r2SCAN run on YScPt4Al2 (P-6m2) finished: energy above hull = 23 meV/atom, cohesive energy = 6.01 eV/atom, states at Fermi level = 0.49 per eV per atom, unenhanced Sommerfeld coefficient = 9.20 mJ/(mol K²), density = 11.28 g/cm³, formation energy with spin-orbit coupling = -1.227 eV/atom
r2SCAN run on Ga₅Rh₆Ni (Immm) finished: energy above hull = 0.0 meV/atom, cohesive energy = 4.94 eV/atom, states at Fermi level = 0.26 per eV per atom, unenhanced Sommerfeld coefficient = 7.3 mJ/(mol K²), density = 10.64 g/cm³
r2SCAN run on Au₂PdMg₄ (R-3m) finished: energy above hull = 0.0 meV/atom, cohesive energy = 3.16 eV/atom, states at Fermi level = 0.33 per eV per atom, unenhanced Sommerfeld coefficient = 5.46 mJ/(mol K²), density = 7.63 g/cm³, formation energy with spin-orbit coupling = -0.627 eV/atom
r2SCAN+U run on IrMnMgO₆ (P-31c) finished: energy above hull = 152 meV/atom, states at Fermi level = 0.14 per eV per atom, unenhanced Sommerfeld coefficient = 2.97 mJ/(mol K²), density = 6.91 g/cm³, formation energy with spin-orbit coupling = -1.555 eV/atom
r2SCAN run on Am₂LaN₃ (C2/m) finished: energy above hull = 27 meV/atom, cohesive energy = 5.16 eV/atom, states at Fermi level = 0.51 per eV per atom, unenhanced Sommerfeld coefficient = 7.26 mJ/(mol K²), density = 11.19 g/cm³, formation energy with spin-orbit coupling = -1.424 eV/atom
r2SCAN run on Sn₃Ni₄Sr₂Ge (P-4m2) finished: energy above hull = 73 meV/atom, cohesive energy = 3.98 eV/atom, states at Fermi level = 0.56 per eV per atom, unenhanced Sommerfeld coefficient = 13.2 mJ/(mol K²), density = 6.98 g/cm³, formation energy with spin-orbit coupling = -0.394 eV/atom
r2SCAN run on Pt₂RuZr (P4/mmm) finished: energy above hull = 27 meV/atom, cohesive energy = 6.68 eV/atom, states at Fermi level = 0.62 per eV per atom, unenhanced Sommerfeld coefficient = 5.84 mJ/(mol K²), density = 15.31 g/cm³, formation energy with spin-orbit coupling = -0.828 eV/atom
r2SCAN run on Au₅CaSr₄ (P4/mmm) finished: energy above hull = 57 meV/atom, cohesive energy = 3.41 eV/atom, states at Fermi level = 0.66 per eV per atom, unenhanced Sommerfeld coefficient = 15.6 mJ/(mol K²), density = 8.54 g/cm³, formation energy with spin-orbit coupling = -0.768 eV/atom
r2SCAN run on Ir₅Mg₂Si₃ (Cmc2₁) finished: energy above hull = 62 meV/atom, cohesive energy = 5.93 eV/atom, states at Fermi level = 0.36 per eV per atom, unenhanced Sommerfeld coefficient = 8.5 mJ/(mol K²), density = 12.59 g/cm³, formation energy with spin-orbit coupling = -0.601 eV/atom
r2SCAN run on IrNi₂Cr (I-4m2) finished: energy above hull = 42 meV/atom, cohesive energy = 5.06 eV/atom, states at Fermi level = 0.79 per eV per atom, unenhanced Sommerfeld coefficient = 7.40 mJ/(mol K²), density = 12.57 g/cm³, formation energy with spin-orbit coupling = -0.086 eV/atom
r2SCAN run on ThNa₂KF₈ (I-4m2) finished: energy above hull = 91 meV/atom, cohesive energy = 4.64 eV/atom, states at Fermi level = 0.62 per eV per atom, unenhanced Sommerfeld coefficient = 17.4 mJ/(mol K²), density = 4.23 g/cm³, formation energy with spin-orbit coupling = -3.309 eV/atom
r2SCAN run on Ta₂TiSi₆ (C222) finished: energy above hull = 0.0 meV/atom, cohesive energy = 5.90 eV/atom, states at Fermi level = 0.21 per eV per atom, unenhanced Sommerfeld coefficient = 4.41 mJ/(mol K²), density = 7.48 g/cm³, formation energy with spin-orbit coupling = -0.495 eV/atom